Calculated properties

Formula & Space group & Method & Remark & Result \\
\hline
InP & - & PBE0 & - & volume of the unit cell 205.0 Å³; number of atoms in the cell 8 \\
hexagonal SiO2 & P61 & r2SCAN & - & volume of the unit cell 297.7 Å³; number of formula units Z 6; volume per atom 16.54 Å³ \\
hexagonal Lu5In3 & P63/mcm & r²SCAN+D3 & - & volume of the unit cell (16 atoms) 422.1 Å³ \\
orthorhombic Mg2Pb3S4Se & Imm2 & r2SCAN & - & volume of the unit cell (20 atoms) 611.3 Å³ \\
VNi2Al & Fm-3m & r2SCAN & - & volume of the unit cell (16 atoms) 189.9 Å³ \\
orthorhombic Ba2Au3Ga & Pmm2 & PBEsol & - & volume of the unit cell 161.8 Å³; number of atoms in the cell 6; volume per atom 26.96 Å³ \\
cubic YPdPt4 & F-43m & r2SCAN & - & volume of the unit cell 418.3 Å³; number of atoms in the cell 24 \\
cubic Sr4Ga6O12S & I-43m & PET-OMat-S (machine-learned potential) & - & volume of the unit cell 879.5 Å³; number of atoms in the cell 46 \\
Ni9Al2Si & P4/mmm & TM & - & volume of the unit cell 128.2 Å³; number of formula units Z 1; volume per atom 10.68 Å³ \\
LiSc2O3 & C2/m & r2SCAN & - & volume of the unit cell 247.0 Å³; number of formula units Z 4; volume per atom 10.29 Å³ \\
cotunnite-type BaI2 & - & PBE+D3(BJ) & - & volume of the unit cell 495.9 Å³; number of atoms in the cell 12 \\
tetragonal Ca2HfTiO6 & I4/m & optB88-vdW & - & volume of the unit cell 243.9 Å³; number of formula units Z 2; volume per atom 12.19 Å³ \\
monoclinic In4Ga2Al2Sb3As5 & Cm & vdW-DF-C09 & - & volume of the unit cell 906.3 Å³; number of formula units Z 2; volume per atom 28.32 Å³ \\
rhombohedral Li5NCl2 & R-3m & PET-MAD-S 1.6 (machine-learned potential) & - & volume of the unit cell (hexagonal axes) 326.5 Å³; number of formula units Z 3; volume per atom 13.60 Å³ \\
L12 ThRh3 & - & OFR2 & - & volume of the unit cell (Z = 1) 67.92 Å³; volume per atom 16.98 Å³ \\
Ge & - & PBEsol & - & volume of the unit cell (8 atoms) 187.8 Å³; volume per atom 23.47 Å³ \\
CaS2 & I4/mcm & LDA & - & volume of the unit cell 233.9 Å³; number of formula units Z 4 \\
monoclinic Tl3MnPu2Te6 & C2/m & r²SCAN+rVV10 & - & volume of the unit cell 797.3 Å³; number of atoms in the cell 24 \\
hcp Cd & P63/mmc & PBEsol & - & volume of the unit cell (2 atoms) 42.23 Å³ \\
orthorhombic Zr5TiIn6 & Immm & r2SCAN & - & volume of the unit cell 516.7 Å³; number of formula units Z 2 \\
Co2NiRuSi8 & P4/mmm & GFN1-xTB (tight binding) & doubtful: it relaxed to a cell whose proportions differ from the given one's by over 8% & volume of the unit cell (12 atoms) 176.7 Å³; volume per atom 14.72 Å³ \\
tetragonal In4Bi3Sb & I4mm & LDA & - & volume of the unit cell (16 atoms) 447.0 Å³; volume per atom 27.94 Å³ \\
hexagonal CdSe & P63/mmc & PBEsol & - & volume of the unit cell 92.70 Å³; number of formula units Z 2 \\
cubic V3Mo & Fm-3m & r2SCAN & - & volume of the unit cell (16 atoms) 221.4 Å³ \\
orthorhombic Te2V2O9 & Fdd2 & PBE+U & - & volume of the unit cell 1464 Å³; number of formula units Z 8 \\
Mn & I-43m & MEAM (force field) & - & volume of the unit cell 721.4 Å³; number of atoms in the cell 58; volume per atom 12.44 Å³ \\
trigonal In5Ga3Te4Se4 & P3m1 & r²SCAN+D3(BJ) & - & volume of the unit cell 490.8 Å³; number of formula units Z 1 \\
cubic Nb3Ru & Fm-3m & r2SCAN & - & volume of the unit cell 265.9 Å³; number of formula units Z 4 \\
tetragonal Ta3W & P4/mmm & rSCAN & - & volume of the unit cell 69.37 Å³; number of formula units Z 1 \\
rhombohedral Cs3TaSeTe3 & R3m & r2SCAN & - & volume of the unit cell (hexagonal axes) 1144 Å³; number of formula units Z 3 \\
La6P3As2Bi & C2/m & PET-OMat-S (machine-learned potential) & - & volume of the unit cell (Z = 2) 714.6 Å³ \\
CsCl-type RhAl & - & r2SCAN & - & volume of the unit cell (2 atoms) 26.45 Å³ \\